Simulation summary

Crystal	Symmetry	Theory	Result	lab value
Co4 Mg1 Sn6	I-42m	r²SCAN	energy above the convex hull 52 meV per atom; atomization energy per atom 3.64 eV atom⁻¹; Fermi-level density of states 0.42 per eV per atom; bare electronic specific heat coefficient γ 10.8 mJ/(mol K²); density ρ 7.99 g/cc; ΔHf (incl. SOC) 0.018 eV atom⁻¹	-
Au1 Pt2 Si4	R-3m	r²SCAN	energy above the convex hull 51 meV per atom; atomization energy per atom 5.13 eV atom⁻¹; Fermi-level density of states 0.23 per eV per atom; bare electronic specific heat coefficient γ 3.85 mJ/(mol K²); density ρ 9.99 g/cc; ΔHf (incl. SOC) -0.351 eV atom⁻¹	-
Al1 Sb2 Zr1	Amm2	r²SCAN	energy above the convex hull 62 meV per atom; atomization energy per atom 4.08 eV atom⁻¹; Fermi-level density of states 0.27 per eV per atom; bare electronic specific heat coefficient γ 2.56 mJ/(mol K²); density ρ 6.53 g/cc; ΔHf (incl. SOC) -0.492 eV atom⁻¹	-
Au4 Pd3 Pt2	C2/m	r²SCAN	energy above the convex hull 57 meV per atom; atomization energy per atom 4.18 eV atom⁻¹; Fermi-level density of states 0.71 per eV per atom; bare electronic specific heat coefficient γ 15.12 mJ/(mol K²); density ρ 17.15 g/cc; ΔHf (incl. SOC) -0.038 eV atom⁻¹	-
Al3 Ca2 Pt4 Sn1	P-4m2	r²SCAN	energy above the convex hull 61 meV per atom; atomization energy per atom 5.11 eV atom⁻¹; Fermi-level density of states 0.45 per eV per atom; bare electronic specific heat coefficient γ 10.6 mJ/(mol K²); density ρ 9.01 g/cc; ΔHf (incl. SOC) -0.990 eV atom⁻¹	-
Ca2RhIn8	P4/mmm	r²SCAN	energy above the convex hull 19 meV per atom; atomization energy per atom 3.07 eV atom⁻¹; Fermi-level density of states 0.37 per eV per atom; bare electronic specific heat coefficient γ 9.6 mJ/(mol K²); density ρ 6.90 g/cc	-
Ag5 Au5 Cu2	C2/m	r²SCAN	energy above the convex hull 51 meV per atom; atomization energy per atom 3.29 eV atom⁻¹; Fermi-level density of states 0.24 per eV per atom; bare electronic specific heat coefficient γ 6.8 mJ/(mol K²); density ρ 13.86 g/cc; ΔHf (incl. SOC) -0.019 eV atom⁻¹	-
Pd6AgAu2	C2/m	r²SCAN	energy above the convex hull 7 meV per atom; atomization energy per atom 3.88 eV atom⁻¹; Fermi-level density of states 0.98 per eV per atom; bare electronic specific heat coefficient γ 20.79 mJ/(mol K²); density ρ 13.39 g/cc; ΔHf (incl. SOC) -0.070 eV atom⁻¹	-
C36 ZrFe2	P63/mmc	r²SCAN	energy above the convex hull 0.0 meV per atom; atomization energy per atom 5.20 eV atom⁻¹; Fermi-level density of states 0.61 per eV per atom; bare electronic specific heat coefficient γ 4.29 mJ/(mol K²); density ρ 7.50 g/cc	ZrFe2 (Fd-3m): density = 7.7 g/cm³
MnRhAs2	Pmn21	r²SCAN	energy above the convex hull 56 meV per atom; atomization energy per atom 4.06 eV atom⁻¹; Fermi-level density of states 0.38 per eV per atom; bare electronic specific heat coefficient γ 3.64 mJ/(mol K²); density ρ 7.87 g/cc	-
Bi2 Sn1	C2/m	r²SCAN+rVV10	energy above the convex hull 74 meV per atom; atomization energy per atom 2.78 eV atom⁻¹; Fermi-level density of states 0.50 per eV per atom; bare electronic specific heat coefficient γ 3.54 mJ/(mol K²); density ρ 9.33 g/cc; ΔHf (incl. SOC) 0.068 eV atom⁻¹	-
Cu1 Eu1 P2 Pd1	I-4m2	r²SCAN	energy above the convex hull 0.0 meV per atom; atomization energy per atom 4.25 eV atom⁻¹; Fermi-level density of states 0.37 per eV per atom; bare electronic specific heat coefficient γ 4.30 mJ/(mol K²); density ρ 7.72 g/cc	-
Pd1 Pt1 Zn1	Cm	r²SCAN	energy above the convex hull 14 meV per atom; atomization energy per atom 4.20 eV atom⁻¹; Fermi-level density of states 0.47 per eV per atom; bare electronic specific heat coefficient γ 3.33 mJ/(mol K²); density ρ 14.06 g/cc; ΔHf (incl. SOC) -0.439 eV atom⁻¹	-
Ag1 Al1 Mg6	I4/mmm	r²SCAN	energy above the convex hull 57 meV per atom; atomization energy per atom 2.11 eV atom⁻¹; Fermi-level density of states 0.35 per eV per atom; bare electronic specific heat coefficient γ 6.64 mJ/(mol K²); density ρ 2.83 g/cc	-
Mo2Fe3Ni	P63/mmc	r²SCAN	energy above the convex hull 150 meV per atom; atomization energy per atom 4.88 eV atom⁻¹; Fermi-level density of states 1.06 per eV per atom; bare electronic specific heat coefficient γ 14.94 mJ/(mol K²); density ρ 9.22 g/cc	-
Gd1 La1 Si3 Zn6	P-6	r²SCAN	energy above the convex hull 3 meV per atom; atomization energy per atom 3.25 eV atom⁻¹; Fermi-level density of states 0.12 per eV per atom; bare electronic specific heat coefficient γ 3.2 mJ/(mol K²); density ρ 6.50 g/cc	-
Au17 Ba2	R-3m	r²SCAN	energy above the convex hull 0.0 meV per atom; atomization energy per atom 3.59 eV atom⁻¹; Fermi-level density of states 0.18 per eV per atom; bare electronic specific heat coefficient γ 8.2 mJ/(mol K²); density ρ 15.52 g/cc; ΔHf (incl. SOC) -0.309 eV atom⁻¹	-
La3Co4Al4	I-43m	r²SCAN	energy above the convex hull 106 meV per atom; atomization energy per atom 4.39 eV atom⁻¹; Fermi-level density of states 0.70 per eV per atom; bare electronic specific heat coefficient γ 18.1 mJ/(mol K²); density ρ 5.94 g/cc	-
TiRuPtCu	Pmmm	r²SCAN	energy above the convex hull 94 meV per atom; atomization energy per atom 5.67 eV atom⁻¹; Fermi-level density of states 0.69 per eV per atom; bare electronic specific heat coefficient γ 6.52 mJ/(mol K²); density ρ 12.26 g/cc; ΔHf (incl. SOC) -0.524 eV atom⁻¹	-
Ca4 Mg5 Sc1	P4/mmm	r²SCAN	energy above the convex hull 40 meV per atom; atomization energy per atom 2.15 eV atom⁻¹; Fermi-level density of states 0.77 per eV per atom; bare electronic specific heat coefficient γ 18.1 mJ/(mol K²); density ρ 1.84 g/cc	-
Ag9 Ba3 Zn2	Immm	r²SCAN	energy above the convex hull 50 meV per atom; atomization energy per atom 2.67 eV atom⁻¹; Fermi-level density of states 0.35 per eV per atom; bare electronic specific heat coefficient γ 11.6 mJ/(mol K²); density ρ 7.30 g/cc	-
Mg1 Sn2 Sr2	C2/m	r²SCAN	energy above the convex hull 37 meV per atom; atomization energy per atom 3.05 eV atom⁻¹; Fermi-level density of states 0.10 per eV per atom; bare electronic specific heat coefficient γ 1.20 mJ/(mol K²); density ρ 4.55 g/cc; ΔHf (incl. SOC) -0.683 eV atom⁻¹	-
Pd7Au3Zn2	Fmmm	r²SCAN	energy above the convex hull 37 meV per atom; atomization energy per atom 3.75 eV atom⁻¹; Fermi-level density of states 0.56 per eV per atom; bare electronic specific heat coefficient γ 15.8 mJ/(mol K²); density ρ 13.25 g/cc; ΔHf (incl. SOC) -0.263 eV atom⁻¹	-
Ba4 N4 Pa1	C2/m	r²SCAN+rVV10	energy above the convex hull 0.0 meV per atom; atomization energy per atom 5.00 eV atom⁻¹; Fermi-level density of states 0.16 per eV per atom; bare electronic specific heat coefficient γ 3.33 mJ/(mol K²); density ρ 6.03 g/cc; ΔHf (incl. SOC) -1.128 eV atom⁻¹	-